r2SCAN+rVV10 gives Ba3Bi2 in R-3c, No. 167 an electron mass m* in the basal (ab) plane of 0.25 m_e and an electron effective mass me* along the c direction of 0.16 m_e.
r2SCAN+rVV10 gives rhombohedral Bi2Te3(0001)/chalcopyrite AgInTe2(110) a work of separation of 0.19 J/m2, a minimum interfacial distance of 3.53 Å and an interface dipole Δ of 0.02 eV.